When W7O17(PO4)2 (P21/c, #14) is calculated with r²SCAN+U, the net moment is 0.06 μB/atom.
When LiCo2GaO4 (I-42m, #121) is calculated with PBEsol+SOC, the net moment is 0.00 μB/atom.
We ran r2SCAN meta-GGA on Cu2CdGe3S8 (P1, #1) and found that its net moment is 0.00 μB/atom.
We ran r²SCAN+U on PbFeZr(PO4)3 (R3c) and found that its net moment is 0.00 μB/atom.
We ran r²SCAN+rVV10 on Rh(O2)F4 (P-1) and found that its net moment is 0.00 μB/atom.
When PuICl6 (C2/m, #12) is calculated with r²SCAN+rVV10, the net moment is 0.00 μB/atom.
We ran r2SCAN meta-GGA on KCoZrS3 (Cmcm, #63) and found that its net moment is 0.00 μB/atom.
When Mn5Co2 (C2/m, #12) is calculated with r2SCAN meta-GGA, the net moment is 0.00 μB/atom.
We ran PBEsol+U on CmO2 (Fm-3m) (-1% biaxial strain in the (111) plane) and found that its net moment is 2.00 μB/atom.
When Ba4CoCuO6 (C2/m, #12) is calculated with DFT (PBEsol), the net moment is 0.17 μB/atom.
We ran r²SCAN+rVV10 on gamma′-Ni3Al (Pm-3m) (-0.8% biaxial strain in the (001) plane) and found that its net moment is 0.22 μB/atom. Experiment gives unstrained Ni3Al (L12, Pm-3m) a saturation moment per atom of 0.0575 μB.
When CrNi14Pt (P4/mmm, #123) is calculated with r2SCAN meta-GGA, the net moment is 0.85 μB/atom.
We ran r²SCAN+U on Ca2NiRhO6 (C2/m, #12) and found that its net moment is 0.00 μB/atom.
We ran r²SCAN+U on LiV2O2(BO3) (P21/c, #14) and found that its net moment is 0.00 μB/atom.
When La5Si3 (I4/mcm, #140) is calculated with r2SCAN meta-GGA, the net moment is 0.00 μB/atom.
When MgMnPt2 (P4/mmm, #123) is calculated with r2SCAN meta-GGA, the net moment is 0.00 μB/atom.
We ran r²SCAN+rVV10 on TiNi4 (R-3m, #166) and found that its net moment is 0.42 μB/atom.
When Li4MoO5 (C2/c, #15) is calculated with r²SCAN+U, the net moment is 0.00 μB/atom.
When (H3O)FeMo2O8·2H2O (P1, #1) is calculated with r²SCAN+U+rVV10, the net moment is 0.00 μB/atom.
When Cu16Ga15MoSe24S8 (P1, #1) is calculated with r2SCAN meta-GGA (remark: the magnetic order is undecided), the net moment is 0.02 μB/atom.
When Lu2In (P63/mmc, #194) is calculated with r2SCAN meta-GGA (remark: the magnetic order is undecided), the net moment is 0.13 μB/atom.
When elpasolite Cs2NaInBr6 is calculated with HSEsol, the net moment is 0.00 μB/atom.
We ran r²SCAN+U on ordered CuGa0.25Al1.75O4 (P2/m, #10) and found that its net moment is 0.00 μB/atom.
We ran r²SCAN+U on KMoO2 (R-3m, #166) and found that its net moment is 0.00 μB/atom.